Simulation summary

Q: What does DFT (r2SCAN) give for monoclinic Pd8Ge2Bi (C2/m)?
A: The ΔE_hull is 8 meV per atom, the cohesive energy is 4.28 eV per atom, the DOS at E_F is 0.39 per eV per atom, the bare Sommerfeld coefficient is 10.0 mJ/(mol K²), the crystal density is 11.28 g/cm³ and the formation energy with SOC is -0.366 eV per atom.

Q: What does PBEsol+DMFT give for tetragonal Sc3Fe2Au (P4/mmm)?
A: The γ is 12.096 mJ/(mol K²).

Task: estimate the DFT (r2SCAN) result for MgNiPt4Ga2 (P4/mmm).
Answer: ΔE_hull 17 meV per atom, cohesive energy 5.00 eV per atom, DOS at E_F 0.21 per eV per atom, bare Sommerfeld coefficient 4.00 mJ/(mol K²), crystal density 14.62 g/cm³ and formation energy with SOC -0.625 eV per atom

Q: What does DFT (r2SCAN) give for SrLaZn2 (P4/mmm)?
A: The ΔE_hull is 55 meV per atom, the cohesive energy is 2.41 eV per atom, the DOS at E_F is 0.65 per eV per atom, the bare Sommerfeld coefficient is 6.08 mJ/(mol K²) and the crystal density is 5.36 g/cm³.

Task: estimate the PBEsol+DMFT at 600 K with a fixed double counting result for orthorhombic V3CSb (Cmcm).
Answer: proportion of states on the magnetic ions at the poorer edge of the DMFT band gap, defined as 0 if the gap is absent or set by a broad band 0.00 % and electronic heat capacity coefficient by DMFT 15.20 mJ/(mol K²)

Q: What does PET-OMAD-S (machine-learned potential) give for InGa2Al2P5 (I-4m2)?
A: The lowest q = 0 optical phonon frequency ν_opt (minus sign if imaginary) is 60.01 cm⁻¹, the mean linear expansion coefficient α at 300 K is 3.305 ppm/°C, the Gruneisen gamma at 300 K is 0.450, the C_p at 300 K is 216.7 J/(mol K) and the absolute entropy at 298.15 K is 269.3 J/(mol K).

Task: estimate the DFT (r2SCAN) result for monoclinic PtAu2Zn8 (C2/m).
Answer: ΔE_hull 32 meV per atom, cohesive energy 2.46 eV per atom, DOS at E_F 0.28 per eV per atom, bare Sommerfeld coefficient 7.4 mJ/(mol K²), crystal density 10.86 g/cm³ and formation energy with SOC -0.250 eV per atom

Task: estimate the DFT (r2SCAN) result for monoclinic Ag5TeO5 (C2/m).
Answer: ΔE_hull 62 meV per atom, cohesive energy 3.24 eV per atom, DOS at E_F 0.07 per eV per atom, bare Sommerfeld coefficient 1.9 mJ/(mol K²), crystal density 7.59 g/cm³ and formation energy with SOC -0.434 eV per atom

Task: estimate the DFT (r2SCAN) result for orthorhombic Ta5NbMo6 (Immm).
Answer: ΔE_hull 0.0 meV per atom, cohesive energy 6.85 eV per atom, DOS at E_F 0.58 per eV per atom, bare Sommerfeld coefficient 16.6 mJ/(mol K²), crystal density 13.09 g/cm³ and formation energy with SOC -0.194 eV per atom

Q: What does PBEsol+DMFT give for tetragonal TiTa2Si2 (100) (P4/mbm) (thickness t = 6.6 Å)?
A: The γ is 12.205 mJ/(mol K²).

Q: What does PBEsol+DMFT give for monoclinic Pd4CuIn (C2/m)?
A: The γ is 4.440 mJ/(mol K²).

Task: estimate the PBEsol+DMFT result for hexagonal W2V3C5 (P-6m2).
Answer: γ 20.87 mJ/(mol K²)

Task: estimate the DFT (r2SCAN) result for orthorhombic La5Ir2Ag2 (Cmce).
Answer: ΔE_hull 45 meV per atom, cohesive energy 4.93 eV per atom, DOS at E_F 1.05 per eV per atom, bare Sommerfeld coefficient 22.23 mJ/(mol K²), crystal density 8.55 g/cm³ and formation energy with SOC -0.512 eV per atom

Task: estimate the DFT (r2SCAN) result for orthorhombic Pd3GaAs (Pmc2_1).
Answer: ΔE_hull 92 meV per atom, cohesive energy 4.05 eV per atom, DOS at E_F 0.37 per eV per atom, bare Sommerfeld coefficient 4.30 mJ/(mol K²) and crystal density 8.96 g/cm³

Q: What does DFT (r2SCAN) give for orthorhombic La2Pd3Si (Fmmm)?
A: The ΔE_hull is 58 meV per atom, the cohesive energy is 5.02 eV per atom, the DOS at E_F is 0.66 per eV per atom, the bare Sommerfeld coefficient is 9.36 mJ/(mol K²) and the crystal density is 7.67 g/cm³.

Q: What does DFT (r2SCAN) give for orthorhombic Nb2B3 (Cmcm)?
A: The ΔE_hull is 0.0 meV per atom, the cohesive energy is 7.11 eV per atom, the DOS at E_F is 0.27 per eV per atom, the bare Sommerfeld coefficient is 3.15 mJ/(mol K²) and the crystal density is 7.19 g/cm³.

Task: estimate the DFT (r2SCAN) result for Ag3Zn4 (P63/m).
Answer: ΔE_hull 18 meV per atom, cohesive energy 2.10 eV per atom, DOS at E_F 0.26 per eV per atom, bare Sommerfeld coefficient 4.34 mJ/(mol K²) and crystal density 9.04 g/cm³

Task: estimate the DFT (r2SCAN) result for CaPdZnGe2 (I-4m2).
Answer: ΔE_hull 0.0 meV per atom, cohesive energy 3.67 eV per atom, DOS at E_F 0.29 per eV per atom, bare Sommerfeld coefficient 3.35 mJ/(mol K²) and crystal density 6.38 g/cm³

Q: What does PBEsol+DMFT give for tetragonal Sc2FeAlC (P4/mmm) (P = 9 GPa)?
A: The γ is 8.340 mJ/(mol K²).

Task: estimate the DFT (r2SCAN) result for orthorhombic SrLaSi2 (Amm2).
Answer: ΔE_hull 34 meV per atom, cohesive energy 4.41 eV per atom, DOS at E_F 0.50 per eV per atom, bare Sommerfeld coefficient 4.76 mJ/(mol K²) and crystal density 4.41 g/cm³

Task: estimate the PBEsol+DMFT result for tetragonal TaZrCrRu (P4mm).
Answer: γ 11.544 mJ/(mol K²)

Q: What does DFT (r2SCAN) give for Ba4Au3Si20 (Pm-3n)?
A: The lattice vibrational entropy at 50 K is 94 J/(mol K), the lattice vibrational entropy at 100 K is 254 J/(mol K), the lattice vibrational entropy at 200 K is 545 J/(mol K), the lattice vibrational entropy at 298 K is 767 J/(mol K), the lattice vibrational entropy at 600 K is 1204 J/(mol K) and the lattice vibrational entropy at 1000 K is 1539 J/(mol K).

Q: What does PBEsol+DMFT give for tetragonal ZrCo2Al (I4/mmm)?
A: The γ is 23.632 mJ/(mol K²).

Task: estimate the r2SCAN+U, harmonic result for KVO3 (Pbcm) (element: V).
Answer: upper limit over lower limit of the lowest-frequency gap in the r2SCAN+U phonon spectrum (set to 1 without a gap) 1.26, r2SCAN+U ZPE 65.8 meV per atom, vibrational contribution to the entropy at T = 298 K from r2SCAN with a Hubbard U correction 126.0 J/(mol K), V-projected mean phonon frequency from r2SCAN+U 404 cm⁻¹ and V mean force constant ⟨F⟩ from r2SCAN+U 794 N/m